First-principles data

r2SCAN+rVV10 predicts that BCoTe3 (space group P21) has a volume of the unit cell of 1722 Å³ and a number of formula units Z of 16. DFT (PBEsol) gives intermetallic Y5PtAu4 (space group P4/mmm) a volume of the unit cell of 220.1 Å³, a number of atoms in the cell of 10 and a volume per atom of 22.01 Å³.